Calculated properties

1. IrBa₂O₄ [I4/mmm, tetragonal]: r2SCAN meta-GGA (remark: the magnetic order is undecided) magnetic moment per formula unit 0.89 μB
2. MgZrIn2 [I4/mmm]: r²SCAN+rVV10 magnetic moment per formula unit 0.00 μB
3. ReVO₆ [P1, triclinic]: r2SCAN meta-GGA magnetic moment per formula unit 0.00 μB
4. Sr2B [Cmcm]: r2SCAN meta-GGA magnetic moment per formula unit 0.00 μB
5. MnCoNiSi [F-43m]: r2SCAN meta-GGA magnetic moment per formula unit 5.9 μB
6. IrCs₂ClBr₅ [I4mm, tetragonal]: r²SCAN+D3(BJ)-ATM (remark: another spin order may be lower) magnetic moment per formula unit 1.00 μB
7. CuBiO₂ [P2₁/m, monoclinic]: r²SCAN+U+rVV10 magnetic moment per formula unit 0.00 μB
8. Sc₂Cs₃Sb₃ [P-62m, hexagonal]: r2SCAN meta-GGA magnetic moment per formula unit 0.00 μB
9. Ca2BiF [Cmcm]: r²SCAN+rVV10 magnetic moment per formula unit 0.00 μB
10. Mn₃MgC₄ [P-43m, cubic]: r2SCAN meta-GGA magnetic moment per formula unit 6.38 μB
11. scandium disilicide [Cmmm, orthorhombic]: r2SCAN meta-GGA magnetic moment per formula unit 0.00 μB
12. CuCoNb [Imma, orthorhombic]: DFT-LDA magnetic moment per formula unit 0.00 μB
13. SrLaFeO4 [I4mm]: r²SCAN+U magnetic moment per formula unit 0.00 μB
14. Pt₄Rh₃Cr₂ [C2/m, monoclinic]: r²SCAN+rVV10 (remark: not the ground state; doubtful) magnetic moment per formula unit 3.65 μB
15. tin hexaselenohypodiphosphate [R-3, rhombohedral]: HSE06+D3 magnetic moment per formula unit 0.00 μB
16. Bi₄As₂S₃ [P-3m1, trigonal]: vdW-DF3-opt2 magnetic moment per formula unit 0.00 μB